Simulation summary

Q: What does LDA give for orthorhombic Ag2Se3Sn (Imm2)?
A: The unit cell volume is 313.3 Å³ and the number of atoms in the cell is 12.

Q: What does r2SCAN give for brianite (CaMgNa2O8P2)?
A: The unit cell volume is 630.6 Å³, the number of atoms in the cell is 56 and the volume per atom is 11.26 Å³.

Task: estimate the r2SCAN result for tetragonal AcPdSi3 (I4mm).
Answer: unit cell volume 193.2 Å³ and number of formula units Z 2

Q: What does PBE+D3 give for trigonal ordered GaSe0.75S0.25 (P3m1)?
A: The unit cell volume (8 atoms) is 197.4 Å³.

Task: estimate the r2SCAN+rVV10 result for orthorhombic AlInS3 (Cmc21).
Answer: unit cell volume (20 atoms) 445.2 Å³ and volume per atom 22.26 Å³

Task: estimate the PET-OMat-S (machine-learned potential) result for inverse spinel Mg2O4Sn (Imma).
Answer: unit cell volume (Z = 4) 335.5 Å³ and volume per atom 11.98 Å³

Q: What does r2SCAN give for HfCuSi2 (P4/nmm)?
A: The unit cell volume is 120.4 Å³, the number of formula units Z is 2 and the volume per atom is 15.06 Å³.

Task: estimate the PBEsol result for HfO2 (P42/nmc).
Answer: unit cell volume 64.92 Å³ and number of formula units Z 2

Q: What does r2SCAN+D3(BJ) give for rhombohedral LiO6SbSr3 (R-3c)?
A: The unit cell volume (hexagonal axes, Z = 6) is 916.7 Å³ and the volume per atom is 13.89 Å³.

Task: estimate the r2SCAN+rVV10 result for monoclinic NaP2SbSe6 (P21).
Answer: unit cell volume (Z = 2) 511.0 Å³

Task: estimate the HSE06 result for orthorhombic As2In3P2Sb (Amm2).
Answer: unit cell volume 453.9 Å³, number of atoms in the cell 16 and volume per atom 28.37 Å³

Task: estimate the r2SCAN result for rhombohedral Al3La2Mg (R-3m).
Answer: unit cell volume (hexagonal axes) 423.2 Å³ and number of atoms in the cell 18

Task: estimate the HSE06 result for tetragonal Cs4CuKO2Se (P4/mmm).
Answer: unit cell volume 313.8 Å³, number of formula units Z 1 and volume per atom 34.86 Å³

Task: estimate the r2SCAN+rVV10 result for orthorhombic HfNb3O8 (Cmmm).
Answer: unit cell volume 287.6 Å³, number of formula units Z 2 and volume per atom 11.98 Å³

Task: estimate the PBEsol result for orthorhombic Ga2SeSi (Pmm2).
Answer: unit cell volume 93.32 Å³ and number of atoms in the cell 4

Q: What does r2SCAN give for triclinic B2CaO6Te (P1)?
A: The unit cell volume (Z = 2) is 253.4 Å³.

Task: estimate the r2SCAN result for hexagonal Ca3GaN3 (P63/m).
Answer: unit cell volume (14 atoms) 223.7 Å³

Task: estimate the AM05 result for tetragonal MoO8SnY2 (I-4).
Answer: unit cell volume 296.8 Å³, number of formula units Z 2 and volume per atom 12.37 Å³

Task: estimate the PET-OMat-S (machine-learned potential) result for tetragonal CaIn2La (I4/mmm).
Answer: unit cell volume (Z = 4) 480.1 Å³

Q: What does PBEsol+U give for HfZr2TiS8 (P-4m2)?
A: The unit cell volume is 233.3 Å³ and the number of formula units Z is 1.

Task: estimate the OFR2 result for trigonal Co2RuSi4W2 (P3m1).
Answer: unit cell volume (9 atoms) 128.9 Å³

Q: What does r2SCAN give for orthorhombic Mo5N8Ta6W (Pmm2)?
A: The unit cell volume is 231.8 Å³ and the number of formula units Z is 1.

Task: estimate the HSE06+D3 result for zinc-blende CdS (F-43m).
Answer: unit cell volume 196.2 Å³ and number of atoms in the cell 8

Task: estimate the PBE result for tetragonal Sb2Th (P4/nmm).
Answer: unit cell volume 178.9 Å³ and number of atoms in the cell 6